Calculated properties

r2SCAN run on Mg5Sn2Sr (space group Immm) finished: 44 component of the elastic stiffness tensor in Voigt notation = 25.0 GPa, 55 component of the elastic stiffness tensor in Voigt notation = 33.1 GPa, 66 component of the elastic stiffness tensor in Voigt notation = 24.7 GPa
r2SCAN run on TeO3 (space group P6322), at 300 K finished: a-axis lattice thermal conductivity = 33 W m⁻¹ K⁻¹, b-axis lattice thermal conductivity = 33 W m⁻¹ K⁻¹, c-axis phonon thermal conductivity k_ph = 70 W m⁻¹ K⁻¹
PBEsol run on Cs2F6NaZn (space group Fm-3m) finished: mean atomic volume = 16.4 Å³ per atom
r2SCAN run on h-BN (space group P6_3/mmc), antisite N on the B sublattice finished: (+/0) donor level above the valence band = 1.45 eV
HSE06 run on CuS2Cl6 (space group P-1) finished: largest absolute integrated magnetization in any Cu atomic sphere = 0.55 μB
r2SCAN run on AsInRh2 (space group P2_1/c) finished: In-site V_zz = -10.2 ×10²¹ V/m², (V_xx − V_yy)/V_zz at the In site = 0.32, abs(C_Q) for In = 190 MHz, In NQR frequency ν_NQR (highest line) = 31.4 MHz, As-site V_zz = 7.13 ×10²¹ V/m², (V_xx − V_yy)/V_zz at the As site = 0.89
r2SCAN with HSE06 band edges run on O4Sr2Zr (space group Pbam), antisite Zr on the Sr sublattice, in the growth that favours it most (remark: further charges may be stable) finished: defect formation energy ΔH_D,q (q = +2, E_F = E_V) = -7.03 eV, defect formation energy ΔH_D,q (q = +1, E_F = E_V) = -2.64 eV, defect formation energy ΔH_D,q (q = 0, E_F = E_V) = 2.37 eV
PBEsol run on N2SnTi4 (space group Cmcm) finished: formation energy from the elements = -1.28 eV atom⁻¹
r2SCAN, with independent particles run on PrBr2 (space group I4/mmm) finished: extinction coefficient k of the film at 193 nm = 1.42, film n at 193 nm = 2.97
r2SCAN+U run on Cl6Cs2LiNp (space group Fm-3m) finished: d_NN(Li–Cl) = 2.60 Å, d_NN(Np–Cl) = 2.74 Å, d_NN(Cs–Cl) = 3.77 Å
r2SCAN run on Al4C6Ti3 (space group R-3m), Ti-site Zr (site 2 of 2), 1 in 12 finished: electronic DOS in a window of about ±0.4 eV centered on the Fermi energy = 0.154 states/eV per atom
r2SCAN run on Mn3S8Ti3 (space group R-3m) finished: Ti-site V_zz = 1.35 ×10²¹ V/m², (V_xx − V_yy)/V_zz at the Ti site = 0.60, abs(C_Q) for Ti = 8.08 MHz, Ti NQR frequency ν_NQR (highest line) = 1.67 MHz
r2SCAN+rVV10 shifted to the HSE06 gap run on Er6CoBr10 (space group P-1) finished: refractive index n at 38° from [100] (λ = 589 nm) = 2.27, n (λ = 589 nm, E at 32° to c) = 2.44, refractive index at 589 nm nearly normal to the ac plane = 2.62
r2SCAN run on Al5Si (space group P-62m) finished: unscreened free-carrier plasma energy ħω_p = 11.73 eV, minimum Drude plasma frequency over polarization directions = 11.49 eV, lowest bulk plasmon energy = 16.67 eV, −Re(ε)/Im(ε) at a wavelength of 633 nm = 3.0, opaque-surface solar absorptance α_sol = 7 %, light transmittance τ_v of a 10 nm layer = 7 %
r2SCAN run on Pt4GaSb (space group P4/mmm) finished: real part of the dielectric function at 633 nm = -5.6, imaginary permittivity ε″ at 633 nm = 17
r2SCAN run on rocksalt MnN, Bi at infinite dilution (remark: it replaces Mn; with a chemical potential of -0.57 eV for the replaced atom) finished: ΔH_sol (elemental solute reference) = 5.34 eV
r2SCANh run on O10Sr5Ta2 (space group Cmc2_1) finished: computed direct gap E_g^dir = 4.55 eV, computed band gap with SOC = 4.50 eV, D_calc = 6.10 g/cm3, E_compound − E_competing phases = 57 meV/atom
r2SCAN run on CaLiO (space group P4/mmm) finished: D_calc = 2.22 g/cm3, cohesive energy per atom = 4.08 eV atom⁻¹, total DOS at the Fermi energy = 0.175 per eV per atom
r2SCAN shifted to the HSE06 gap run on AgCrHfSe4 (space group Imma) finished: computed absorption onset relative to the band gap = 0.11 eV, threshold energy for direct absorption of 10 per micrometer = 1.79 eV, coefficient of direct absorption for 589 nm light = 15 per μm, ideal solar conversion efficiency of a 0.5 micron thick PV cell without phonon-assisted absorption = 30.1 %
HSE06 run on monoclinic HfO2, F in an interstitial position complexed with O-site S (remark: S_O–F_i can rearrange into a lower defect; shallow levels aren't counted) finished: lowest stable q = -1 e
HSE06 run on C2H8ONI (space group P-1) finished: computed direct gap E_g^dir = 5.32 eV, computed band gap with SOC = 5.11 eV, computed min. direct gap (incl. SOC) = 5.11 eV
r2SCAN+rVV10 shifted to the HSE06 gap run on BaAg2SnTe3S (space group P1) finished: computed absorption onset relative to the band gap = 0.71 eV, threshold energy for direct absorption of 10 per micrometer = 2.01 eV, coefficient of direct absorption for 589 nm light = 12 per μm, ideal solar conversion efficiency of a 0.5 micron thick PV cell without phonon-assisted absorption = 17.7 %
r2SCAN+rVV10 run on AsSb3Se2Y6 (space group C2/m) finished: d_NN(Y–As) = 2.90 Å, d_NN(Y–Se) = 2.96 Å, d_NN(Y–Sb) = 3.02 Å
HSE06 run on Y2Zr4Ga3N3 (space group C2/c) finished: computed electronic band gap = 0.00 eV